When Pb2SiGe3 (P3m1) is calculated with DFT (PBE), the cell volume (6 atoms) is 175.2 Å³ and the volume per atom is 29.20 Å³.
When InB2As3 (P-3m1) is calculated with PBE+D3(BJ), the unit cell volume is 207.5 Å³ and the number of atoms in the cell is 12.
When InNa2AgO2 (I4mm) is calculated with MACE-MPA-0+D3(BJ) (machine-learned potential), the unit cell volume is 200.9 Å³, the number of atoms in the cell is 12 and the volume per atom is 16.74 Å³.
When In2O3 (R3m) is calculated with DFT (r2SCAN), the unit cell volume (hexagonal axes, 15 atoms) is 201.4 Å³.
When LiBeSb (P63mc) is calculated with r2SCAN+rVV10, the cell volume is 100.7 Å³ and the number of formula units Z is 2.
We ran DFT (PBEsol) on TiTaAl2 (Pmmm) and found that its unit cell volume is 64.14 Å³ and its number of atoms in the cell is 4.
When ordered InSb0.75As0.25 (Pm-3m) is calculated with DFT (PBEsol), the volume of the unit cell (8 atoms) is 210.6 Å³.
When Ta2Nb2VN5 (C2/m) is calculated with DFT (PBEsol), the unit-cell volume (20 atoms) is 203.3 Å³.
We ran r2SCAN+rVV10 on NaMgSb (P4/nmm) and found that its volume of the unit cell (6 atoms) is 162.5 Å³.
When Ti3O5 (P-1) is calculated with r2SCAN+U, the volume of the unit cell is 174.9 Å³ and the number of atoms in the cell is 16.
We ran DFT (PBEsol) on GaP (R-3m) and found that its unit cell volume (hexagonal axes) is 242.5 Å³, its number of formula units Z is 6 and its volume per atom is 20.21 Å³.
We ran SevenNet-0 (machine-learned potential) on BaInO2I (Cmcm) and found that its unit cell volume (Z = 4) is 536.9 Å³.
When Ni3In2Te2 (C2/m) is calculated with DFT (r2SCAN), the unit cell volume is 271.6 Å³, the number of atoms in the cell is 14 and the volume per atom is 19.40 Å³.
When Ti4AuZn (C2/m) is calculated with DFT (PBEsol), the unit cell volume is 193.1 Å³, the number of atoms in the cell is 12 and the volume per atom is 16.09 Å³.
When AcMgTcO6 (P312) is calculated with DFT (r2SCAN), the cell volume is 124.0 Å³, the number of atoms in the cell is 9 and the volume per atom is 13.78 Å³.
When PdHgF6 (R-3) is calculated with WC, the cell volume (hexagonal axes) is 312.1 Å³ and the number of atoms in the cell is 24.
When AsTe3 (R-3m) is calculated with r2SCAN+rVV10, the cell volume (hexagonal axes) is 708.5 Å³, the number of formula units Z is 6 and the volume per atom is 29.52 Å³.
We ran DFT (PBEsol) on CsAgCaH4 (I4mm) and found that its unit-cell volume is 265.5 Å³ and its number of atoms in the cell is 14.
We ran DFT (r2SCAN) on ordered Mg0.5Cd0.5CuO2 (Cmmm) and found that its unit cell volume (16 atoms) is 163.7 Å³.
We ran DFT (r2SCAN) on Hf2Au3 (I4/mmm) and found that its unit cell volume (Z = 2) is 188.2 Å³.
We ran DFT (r2SCAN) on MgBe3Te4 (P-43m) and found that its conventional cell volume (Z = 1) is 202.9 Å³.
We ran DFT (PBE) on MgO (Fm-3m) and found that its unit cell volume (8 atoms) is 76.94 Å³ and its volume per atom is 9.618 Å³.
When Li2VNbO6 (R3) is calculated with DFT (PBE), the unit cell volume (hexagonal axes, Z = 3) is 310.3 Å³.
We ran DFT (r2SCAN) on AuAs (P42/mmc) and found that its unit cell volume is 96.96 Å³, its number of formula units Z is 2 and its volume per atom is 24.24 Å³.
We ran r2SCAN+rVV10 on Li2TlMgSbSe4 (P63mc) and found that its unit cell volume (Z = 2) is 430.6 Å³ and its volume per atom is 23.92 Å³.
We ran MACE-MPA-0 (machine-learned potential) on La2PdNi3As4 (P-4m2) and found that its unit cell volume (Z = 1) is 179.3 Å³.
When AlB2-type ZrB2 (P6/mmm) is calculated with PET-MAD-S 1.6 (machine-learned potential), the unit cell volume is 30.79 Å³ and the number of atoms in the cell is 3.
We ran optPBE-vdW on D0a MoNi3 and found that its unit-cell volume (Z = 2) is 96.02 Å³.
When perovskite CaSnO3 is calculated with hybrid DFT (HSE06), the unit-cell volume is 246.6 Å³, the number of formula units Z is 4 and the volume per atom is 12.33 Å³.
When ordered InGaS2.5Se0.5 (C2) is calculated with DFT (PBEsol), the unit cell volume (20 atoms) is 409.7 Å³.
We ran DFT (r2SCAN) on NaZr8TaC8Sb2 (R-3m) and found that its unit cell volume (hexagonal axes, Z = 3) is 898.2 Å³.
We ran rev-vdW-DF2 on TaMoW8 (P-1) and found that its unit cell volume is 160.4 Å³ and its number of atoms in the cell is 10.